Calculated properties

- Ca2PtZn3Ga4 [P-4m2]: r2SCAN meta-GGA conventional cell volume (Z = 1) 187.4 Å³
- GaAl2N2As [P2_1]: r2SCAN meta-GGA conventional cell volume 165.5 Å³, number of atoms in the cell 12, volume per atom 13.79 Å³
- Hg2Cd3O5 [Cmcm]: r2SCAN meta-GGA conventional cell volume 581.2 Å³, number of formula units Z 4
- InGaP2 [P3m1]: PET-OMAD-S (machine-learned potential) conventional cell volume (12 atoms) 272.9 Å³, volume per atom 22.75 Å³
- Si3GeO8 [C2]: MACE-MPA-0 (machine-learned potential) conventional cell volume 376.9 Å³, number of formula units Z 2, volume per atom 15.70 Å³
- YGaTe2H2 [Pmm2]: PET-MAD-S 1.6 (machine-learned potential) conventional cell volume 122.6 Å³, number of formula units Z 1
- Mo2AuN [P-3m1]: r2SCAN meta-GGA conventional cell volume 106.6 Å³, number of atoms in the cell 8
- Ga5Al3As8 [P3m1]: GFN1-xTB (tight binding) conventional cell volume 369.7 Å³, number of atoms in the cell 16
- SrIn2O4 [Pnma]: vdW-DF3-opt2 conventional cell volume (28 atoms) 374.6 Å³
- Sr2Cu2In [Immm]: DFT (PBEsol) conventional cell volume 245.5 Å³, number of atoms in the cell 10
- SrSb2Te4 [Pnma]: r2SCAN meta-GGA conventional cell volume 975.0 Å³, number of atoms in the cell 28, volume per atom 34.82 Å³
- indium(II) sulfide [R3m]: DFT-LDA conventional cell volume (hexagonal axes, 12 atoms) 295.8 Å³